| formula | space group | system | functional | remark | result |
|---|---|---|---|---|---|
| tetragonal Pt2Y5Sb | I4/mcm, #140 | - | r²SCAN | - | states at the Fermi level per eV per atom of its element (Y 4d) 0.87; states at the Fermi level per eV per atom of its element (Pt 5d) 0.13; states at the Fermi level per eV per atom of its element (Sb 5s) 0.015; states at the Fermi level per eV per atom of its element (Sb 5p) 0.13 |
| rhombohedral YInNa2I6 | R3, #146 | - | GGA-PBEsol | - | lowest optical phonon at the zone centre (negative if imaginary) 29.14 cm⁻¹; mean electronic relative permittivity 4.578; long-wavelength refractive index (mean over directions) 2.140 |
| α-silver gallium oxide | - | - | r²SCAN | - | electron density of states mass 0.37 m_e; effective density of conduction states at 300 K 5.7e+18 per cm³; distance to the next conduction band 4.63 eV; hole mass 0.98 m_e; hole density of states mass 5.2 m_e; effective density of valence states at 300 K 3e+20 per cm³ |
| 4H-SnSe2 | P63mc | - | r2SCAN+rVV10 | - | rms displacement at 298 K (Sn, c) 0.146 Å; rms displacement at 298 K (Sn, perpendicular to c) 0.087 Å; rms displacement at 298 K (Se, c) 0.124 Å; rms displacement at 298 K (Se, perpendicular to c) 0.101 Å |
| orthorhombic Cu2Pb5Sr2S8 | Cccm, #66 | - | r²SCAN | - | binding energy of a hydrogen-like donor 0.3 meV; orbital radius of a hydrogen-like donor 204.3 Å; static permittivity that screens a point charge 133.5 |
| Zr2TiNi2Pd2As4 | Pm | - | r²SCAN | - | electrons per atom (filled shells, Pd 4d) 9.2; band centre from the Fermi level (filled shells, Pd 4d) -3.70 eV; electrons per atom (filled shells, As 4s) 1.6; band centre from the Fermi level (filled shells, As 4s) -12.07 eV; electrons per atom (filled shells, As 4p) 3.8; band centre from the Fermi level (filled shells, As 4p) -4.22 eV |
| monoclinic Mo3B4O15 | Pm, #6 | (100) face | r²SCAN | perhaps lowered by a distortion | surface energy 0.40 J/m² |
| cubic PbSe(100) deposited on cubic ScPdSb(100), lattice match 3 | - | - | r2SCAN+rVV10 | - | work of separation 1.41 J/m²; shortest distance across 2.71 Å; interface dipole -0.132 eV |
| tetragonal Ga4Ti2Ho | I4/mmm, #139 | - | r²SCAN | - | Curie Weiss temperature without 4f moments 263 K |
| monoclinic Mo2BiS2 | P21/m, #11 | - | r²SCAN | - | volume 20.2 Å³ per atom |
| Li6FeCl8 | I4/mmm | - | r2SCAN+U | - | electron density of states mass 19 m_e; effective density of conduction states at 300 K 2e+21 per cm³; distance to the next conduction band of its spin 0.17 eV; hole density of states mass 17 m_e; effective density of valence states at 300 K 1.8e+21 per cm³; distance to the next valence band of its spin 0.49 eV |
| FeIn(BO3)2 | R-3 | (01-12) surface, ending in half a plane of B2O2 over 2 O, from the bulk band edges | r2SCAN+U | - | surface electron affinity 5.28 eV |